DFT results

formula; symmetry; functional; RPA energy difference ΔE = E(AFM) − E(FM) [meV per magnetic atom]
trigonal V4Sc2O9; P-3c1, trigonal; the RPA on the spins' coupling (on r2SCAN+U's orbitals); -15